{"formula": "Pt7Ag4", "sg": "C2/m", "xc": "EAM (force field)", "conventional cell volume (22 atoms) [Å³]": 336.4}
{"formula": "rubidium manganese iodide (Rb2MnI4)", "sg": "I4/mmm", "xc": "GGA-PBEsol", "volume of the conventional unit cell [Å³]": 573.0, "number of formula units Z": 2}
{"formula": "hafnium titanium nitride (Hf2TiN3)", "sg": "I4/mmm", "xc": "r²SCAN", "unit cell volume [Å³]": 132.4, "number of formula units Z": 2}
{"formula": "La3P2Te", "sg": "Immm", "xc": "GGA-PBEsol", "cell volume [Å³]": 343.3, "number of formula units Z": 2, "volume per atom [Å³]": 28.61}
{"formula": "ScCo2BSi", "sg": "I4mm", "xc": "LDA", "cell volume V (10 atoms) [Å³]": 111.8, "volume per atom [Å³]": 11.18}
{"formula": "Sb2ScAlO6", "sg": "Pmm2", "xc": "LDA", "cell volume V [Å³]": 122.3, "number of atoms in the cell": 10}
{"formula": "NaZnP", "sg": "P63/mmc", "xc": "r²SCAN", "unit-cell volume [Å³]": 119.3, "number of atoms in the cell": 6, "volume per atom [Å³]": 19.89}
{"formula": "2H delafossite CuGaO2", "xc": "PET-MAD-S 1.6 (machine-learned potential)", "conventional cell volume [Å³]": 87.23, "number of atoms in the cell": 8}
{"formula": "Ti3HfCN3", "sg": "P4/mmm", "xc": "GFN1-xTB (tight binding)", "unit cell volume (8 atoms) [Å³]": 77.83}
{"formula": "SrZnF4", "sg": "I41/amd", "xc": "r²SCAN", "unit cell volume [Å³]": 399.1, "number of atoms in the cell": 24}
{"formula": "tin tungsten oxide (SnWO5)", "sg": "Pmm2", "xc": "PET-OMat-S (machine-learned potential)", "remark": "doubtful: it relaxed to a cell whose proportions differ from the given one's by over 8%", "unit cell volume [Å³]": 182.7, "number of atoms in the cell": 14, "volume per atom [Å³]": 13.05}
{"formula": "beryllium copper indium selenide (BeCuInSe3)", "sg": "Cm", "xc": "GGA-PBEsol", "cell volume [Å³]": 257.5, "number of formula units Z": 2, "volume per atom [Å³]": 21.46}
{"formula": "Bi2Mg4O9", "sg": "P-3c1", "xc": "HSE", "cell volume (Z = 2) [Å³]": 342.3, "volume per atom [Å³]": 11.41}
{"formula": "potassium titanium oxide (K2Ti3O7)", "sg": "P21/m", "xc": "r2SCAN+U", "unit cell volume [Å³]": 321.8, "number of atoms in the cell": 24}
{"formula": "Hf-Pt-Ga compound Hf2PtGa", "sg": "Pmmm", "xc": "GGA-PBEsol", "volume of the conventional unit cell (Z = 1) [Å³]": 69.96}
{"formula": "Mn3ZnN", "sg": "Pm-3m", "xc": "GGA-PBE", "unit cell volume (5 atoms) [Å³]": 56.20}
{"formula": "natalyite (NaVSi2O6)", "xc": "RPBE", "conventional cell volume [Å³]": 455.2, "number of atoms in the cell": 40, "volume per atom [Å³]": 11.38}
{"formula": "B20 RuGe", "sg": "P213", "xc": "MACE-MPA-0 (machine-learned potential)", "volume of the conventional unit cell (8 atoms) [Å³]": 117.0}
{"formula": "CdZn4S4Se", "sg": "R3m", "xc": "GGA-PBEsol", "unit cell volume (hexagonal axes) [Å³]": 625.2, "number of atoms in the cell": 30}
{"formula": "gallium zinc nitride (Ga2ZnN)", "sg": "Cmcm", "xc": "GGA-PBEsol", "unit cell volume [Å³]": 212.2, "number of formula units Z": 4}
{"formula": "Ni-Au compound NiAu", "sg": "C2/m", "xc": "CHGNet 0.3.0 (machine-learned potential)", "volume of the unit cell [Å³]": 116.0, "number of formula units Z": 4}
{"formula": "copper vanadium oxide (CuVO3)", "sg": "P-1", "xc": "r2SCAN+U", "cell volume (20 atoms) [Å³]": 228.8}
{"formula": "W-Mo compound WMo7", "sg": "Cmmm", "xc": "GGA-PBEsol", "unit cell volume [Å³]": 245.9, "number of formula units Z": 2}
{"formula": "HfNI", "sg": "R-3m", "xc": "optB88-vdW", "unit-cell volume (hexagonal axes, Z = 6) [Å³]": 380.8}